Simulation summary

Within r2SCAN+rVV10, CrPSe3S (C2/m, No. 12) (at 600 K) is found to have a median mean free path of heat carriers of 28 nm, a thermal-conductivity-weighted median phonon group velocity of 2.0 km/s and a median τ of heat-carrying phonons of 12 ps.

Within DFT (r2SCAN), Nb21S8 (I4/m, No. 87) (at 600 K) is found to have a median mean free path of heat carriers of 17 nm, a thermal-conductivity-weighted median phonon group velocity of 2.9 km/s and a median τ of heat-carrying phonons of 6.0 ps.

ordered CaSe0.5S0.5 (R-3m, No. 166) (at 600 K) was studied in DFT (r2SCAN), where its median mean free path of heat carriers equals 13 nm, its thermal-conductivity-weighted median phonon group velocity equals 2.6 km/s and its median τ of heat-carrying phonons equals 4.9 ps.

GaO (Immm) (at 300 K) was studied in DFT (r2SCAN), where its median mean free path of heat carriers equals 100 nm, its thermal-conductivity-weighted median phonon group velocity equals 3.2 km/s and its median τ of heat-carrying phonons equals 26 ps.

Within r2SCAN+rVV10, AlOCl (Pca2_1, No. 29) (at 300 K) is found to have a median mean free path of heat carriers of 8.0 nm, a thermal-conductivity-weighted median phonon group velocity of 3.7 km/s and a median τ of heat-carrying phonons of 2.4 ps.

Within DFT (r2SCAN), LaLuO3 (Pnma) (at 300 K) is found to have a median mean free path of heat carriers of 35 nm, a thermal-conductivity-weighted median phonon group velocity of 2.7 km/s and a median τ of heat-carrying phonons of 12 ps.

Within DFT (r2SCAN), chalcopyrite AgGaS2 (I-42d) (at 300 K) is found to have a median mean free path of heat carriers of 13 nm, a thermal-conductivity-weighted median phonon group velocity of 1.6 km/s and a median τ of heat-carrying phonons of 7.5 ps.

Ag2Zn2TeO6 (C2/m, No. 12) (at 300 K) was studied in DFT (r2SCAN), where its median mean free path of heat carriers equals 42 nm, its thermal-conductivity-weighted median phonon group velocity equals 3.1 km/s and its median τ of heat-carrying phonons equals 16 ps.

ZnPtF6 (R-3, No. 148) (at 300 K) was studied in DFT (r2SCAN), where its median mean free path of heat carriers equals 23 nm, its thermal-conductivity-weighted median phonon group velocity equals 2.5 km/s and its median τ of heat-carrying phonons equals 9.3 ps.

Within DFT (r2SCAN), GaZrSbO6 (P4_2nm, No. 102) (at 600 K) is found to have a median mean free path of heat carriers of 14 nm, a thermal-conductivity-weighted median phonon group velocity of 3.7 km/s and a median τ of heat-carrying phonons of 3.5 ps.

RuAsO4 (I4_1md, No. 109) (at 300 K) was studied in DFT (r2SCAN), where its median mean free path of heat carriers equals 38 nm, its thermal-conductivity-weighted median phonon group velocity equals 4.2 km/s and its median τ of heat-carrying phonons equals 8.3 ps.

Zn4MnSe5 (R3m) (at 300 K) was studied in DFT (r2SCAN), where its median mean free path of heat carriers equals 110 nm, its thermal-conductivity-weighted median phonon group velocity equals 2.1 km/s and its median τ of heat-carrying phonons equals 45 ps.